Simulation summary

* Zn2AgMg [No. 99]: r²SCAN unscreened plasma energy of the conduction electrons 7.31 eV, lowest principal unscreened plasma frequency 6.55 eV, ħω of the lowest plasmon 10.82 eV, −ε_1/ε_2 at 633 nm 0.83, opaque-surface solar absorptance α_sol 21 %, luminous transmittance of a 10 nm thick film 12 %
* RhNiMg2Ge2 [No. 72]: r²SCAN unscreened plasma energy of the conduction electrons 4.14 eV, lowest principal unscreened plasma frequency 3.79 eV, ħω of the lowest plasmon 16.73 eV, −ε_1/ε_2 at 633 nm 0.08, opaque-surface solar absorptance α_sol 42 %, luminous transmittance of a 10 nm thick film 34 %
* Cu5CaSi2 [No. 71]: r²SCAN unscreened plasma energy of the conduction electrons 5.81 eV, lowest principal unscreened plasma frequency 5.45 eV, ħω of the lowest plasmon 15.48 eV, −ε_1/ε_2 at 633 nm 0.88, opaque-surface solar absorptance α_sol 33 %, luminous transmittance of a 10 nm thick film 41 %
* AuCu4Pt3 [No. 139]: r²SCAN unscreened plasma energy of the conduction electrons 5.29 eV, lowest principal unscreened plasma frequency 4.95 eV, −ε_1/ε_2 at 633 nm 0.54, opaque-surface solar absorptance α_sol 32 %, luminous transmittance of a 10 nm thick film 26 %, spectral width of the indefinite-permittivity range 0.00 eV
* SrNi2Si [Pmmn]: r²SCAN unscreened plasma energy of the conduction electrons 4.05 eV, lowest principal unscreened plasma frequency 1.08 eV, ħω of the lowest plasmon 13.28 eV, −ε_1/ε_2 at 633 nm 0.11, opaque-surface solar absorptance α_sol 44 %, luminous transmittance of a 10 nm thick film 32 %
* ZnCuRhHf [No. 119]: r²SCAN unscreened plasma energy of the conduction electrons 2.51 eV, lowest principal unscreened plasma frequency 1.45 eV, ħω of the lowest plasmon 14.21 eV, opaque-surface solar absorptance α_sol 45 %, luminous transmittance of a 10 nm thick film 22 %, spectral width of the indefinite-permittivity range 0.00 eV
* BiAg2SbTe4 [No. 119]: r2SCAN+rVV10 unscreened plasma energy of the conduction electrons 2.06 eV, lowest principal unscreened plasma frequency 1.33 eV, ħω of the lowest plasmon 15.10 eV, −ε_1/ε_2 at 633 nm 0.00, opaque-surface solar absorptance α_sol 32 %, luminous transmittance of a 10 nm thick film 14 %
* Al9Ag2Sr3 [No. 71]: r²SCAN unscreened plasma energy of the conduction electrons 3.17 eV, lowest principal unscreened plasma frequency 2.65 eV, ħω of the lowest plasmon 12.89 eV, −ε_1/ε_2 at 633 nm 0.14, opaque-surface solar absorptance α_sol 38 %, luminous transmittance of a 10 nm thick film 18 %
* Ti10Si3As3 [No. 189]: r²SCAN unscreened plasma energy of the conduction electrons 2.45 eV, lowest principal unscreened plasma frequency 1.70 eV, ħω of the lowest plasmon 19.21 eV, opaque-surface solar absorptance α_sol 45 %, luminous transmittance of a 10 nm thick film 24 %, spectral width of the indefinite-permittivity range 0.00 eV
* Pb2EuCa [No. 123]: r²SCAN unscreened plasma energy of the conduction electrons 4.51 eV, lowest principal unscreened plasma frequency 1.94 eV, ħω of the lowest plasmon 11.31 eV, −ε_1/ε_2 at 633 nm 0.58, opaque-surface solar absorptance α_sol 37 %, luminous transmittance of a 10 nm thick film 43 %
* Ga2Zn2La [No. 139]: r²SCAN unscreened plasma energy of the conduction electrons 5.11 eV, lowest principal unscreened plasma frequency 5.04 eV, ħω of the lowest plasmon 13.42 eV, opaque-surface solar absorptance α_sol 42 %, luminous transmittance of a 10 nm thick film 20 %, spectral width of the indefinite-permittivity range 0.00 eV
* NiFeTa4 [No. 97]: r²SCAN unscreened plasma energy of the conduction electrons 3.28 eV, ħω of the lowest plasmon 20.72 eV, opaque-surface solar absorptance α_sol 37 %, luminous transmittance of a 10 nm thick film 16 %, spectral width of the indefinite-permittivity range 0.00 eV, interband ε_2 averaged over 800–2500 nm 55
* Mo3RbS3 [No. 176]: r²SCAN unscreened plasma energy of the conduction electrons 1.80 eV, lowest principal unscreened plasma frequency 0.02 eV, ħω of the lowest plasmon 0.85 eV, onset of interband transitions 2.11 eV, width Δ(ħω) of the transparency band above the plasmon 1.26 eV, opaque-surface solar absorptance α_sol 66 %
* Rh5Si2B [Pbam]: r²SCAN unscreened plasma energy of the conduction electrons 2.52 eV, lowest principal unscreened plasma frequency 1.98 eV, ħω of the lowest plasmon 22.99 eV, −ε_1/ε_2 at 633 nm 0.23, opaque-surface solar absorptance α_sol 41 %, luminous transmittance of a 10 nm thick film 26 %
* Ga2PtPdCa [No. 119]: r²SCAN unscreened plasma energy of the conduction electrons 4.72 eV, lowest principal unscreened plasma frequency 4.51 eV, ħω of the lowest plasmon 3.09 eV, width Δ(ħω) of the transparency band above the plasmon 0.00 eV, −ε_1/ε_2 at 633 nm 0.91, opaque-surface solar absorptance α_sol 31 %
* Zn3Pt4PdLa2 [No. 115]: r²SCAN unscreened plasma energy of the conduction electrons 3.45 eV, lowest principal unscreened plasma frequency 3.13 eV, ħω of the lowest plasmon 10.70 eV, −ε_1/ε_2 at 633 nm 0.19, opaque-surface solar absorptance α_sol 41 %, luminous transmittance of a 10 nm thick film 28 %
* Sr5CaZn6 [Cmmm]: r²SCAN unscreened plasma energy of the conduction electrons 4.48 eV, lowest principal unscreened plasma frequency 4.27 eV, ħω of the lowest plasmon 9.47 eV, −ε_1/ε_2 at 633 nm 0.54, opaque-surface solar absorptance α_sol 31 %, luminous transmittance of a 10 nm thick film 38 %
* YMg4Ag5 [P4/mmm]: r²SCAN unscreened plasma energy of the conduction electrons 6.55 eV, lowest principal unscreened plasma frequency 6.08 eV, ħω of the lowest plasmon 9.40 eV, −ε_1/ε_2 at 633 nm 0.93, opaque-surface solar absorptance α_sol 22 %, luminous transmittance of a 10 nm thick film 29 %
* CrN (chromium mononitride) [No. 187]: r²SCAN unscreened plasma energy of the conduction electrons 2.83 eV, ħω of the lowest plasmon 12.63 eV, opaque-surface solar absorptance α_sol 51 %, luminous transmittance of a 10 nm thick film 26 %, interband ε_2 averaged over 800–2500 nm 21
* Al2AgLi2 [No. 166]: r²SCAN unscreened plasma energy of the conduction electrons 6.42 eV, lowest principal unscreened plasma frequency 5.73 eV, ħω of the lowest plasmon 13.92 eV, opaque-surface solar absorptance α_sol 40 %, luminous transmittance of a 10 nm thick film 18 %, spectral width of the indefinite-permittivity range 0.00 eV
* Hf2N [I41/amd]: r²SCAN unscreened plasma energy of the conduction electrons 3.67 eV, lowest principal unscreened plasma frequency 3.46 eV, ħω of the lowest plasmon 8.93 eV, −ε_1/ε_2 at 633 nm 0.10, opaque-surface solar absorptance α_sol 45 %, luminous transmittance of a 10 nm thick film 27 %
* PtRhNi4 [No. 123]: r²SCAN unscreened plasma energy of the conduction electrons 6.80 eV, lowest principal unscreened plasma frequency 5.98 eV, −ε_1/ε_2 at 633 nm 0.81, opaque-surface solar absorptance α_sol 25 %, luminous transmittance of a 10 nm thick film 18 %, spectral width of the indefinite-permittivity range 0.00 eV
* GaY2P [No. 63]: r²SCAN unscreened plasma energy of the conduction electrons 2.92 eV, lowest principal unscreened plasma frequency 1.11 eV, ħω of the lowest plasmon 15.20 eV, opaque-surface solar absorptance α_sol 58 %, luminous transmittance of a 10 nm thick film 33 %, spectral width of the indefinite-permittivity range 0.62 eV
* Ru5ZrSc4 [No. 123]: r²SCAN unscreened plasma energy of the conduction electrons 6.63 eV, lowest principal unscreened plasma frequency 6.33 eV, ħω of the lowest plasmon 11.32 eV, opaque-surface solar absorptance α_sol 42 %, luminous transmittance of a 10 nm thick film 31 %, spectral width of the indefinite-permittivity range 0.00 eV